According to PBEsol, CaPd4O8 (R-3m) (on the lattice of CaNi4O8) has a density of states within about 0.4 eV of the Fermi level of 0.826 states/eV per atom. At the r²SCAN level, a neutral Pt interstitial (Pt_i) in ScPt5Si (#123) (28 atoms per supercell) shows a density of states within about 0.4 eV of the Fermi level of 0.389 states/eV per atom. According to SOGGA, AgCuSnTe3 (#11) has a density of states within about 0.4 eV of the Fermi level of 0.434 states/eV per atom. According to HSE06, W4RuRhAg2 (P4/mmm) (1 + 1 superlattice) has a density of states within about 0.4 eV of the Fermi level of 0.516 states/eV per atom. At the HSE06 level, Ru5Co2 (C2/m) (spins parallel) shows a density of states within about 0.4 eV of the Fermi level of 0.672 states/eV per atom, a spin polarisation near the Fermi level of -3.80 % and a largest spin moment on one atom of 2.117 μB. According to PBEsol+U, BaCdCu4O6 (#25) has a density of states within about 0.4 eV of the Fermi level of 0.294 states/eV per atom. At the r2SCAN+D3(BJ) level, ZrTa3Si4Te4 (I4mm) (+2.4% biaxial strain in the (001) plane, other dimensions held) shows a density of states within about 0.4 eV of the Fermi level of 0.356 states/eV per atom, an energy relative to the unstrained cell of 16.90 meV/atom and a mean in-plane stress, positive in tension of 5.064 GPa. At the r2SCAN-L level, Ge2Nb4GaSiSb4 (#121) shows a density of states within about 0.4 eV of the Fermi level of 0.281 states/eV per atom and an energy of mixing from GeNb2SiSb2 and GeNb2GaSb2 in the P-4m2 structure of -8.329 meV/atom. At the PBEsol level, a neutral vanadium vacancy (Vac_V) (site 4 of 4) in V8GaC4 (#2) (26 atoms per supercell) shows a density of states within about 0.4 eV of the Fermi level of 0.726 states/eV per atom. According to HISS, ZrV2Mo3 (#10) has a density of states within about 0.4 eV of the Fermi level of 0.729 states/eV per atom. According to r2SCAN+SOC, ordered Rh5Si0.5Ge2.5 (#6) has a density of states within about 0.4 eV of the Fermi level of 0.495 states/eV per atom. According to r²SCAN, Hf5ZrMnMg5 (#44) has a density of states within about 0.4 eV of the Fermi level of 0.603 states/eV per atom. According to HSE12, neutral H in an interstitial position (H_i) in Sc2HfRu3 (#123) (24 atoms per supercell) has a density of states within about 0.4 eV of the Fermi level of 0.367 states/eV per atom. At the r2SCAN+SOC level, WMoRuIr (Pmmm) shows a density of states within about 0.4 eV of the Fermi level of 0.748 states/eV per atom. According to PBEsol, Ti2TaMo5 (#123) has a density of states within about 0.4 eV of the Fermi level of 1.009 states/eV per atom and an energy relative to the I4/mmm order of -1.784 meV/atom. At the LDA level, ordered Mg0.5Cd0.5PtIn (#115) shows a density of states within about 0.4 eV of the Fermi level of 0.427 states/eV per atom.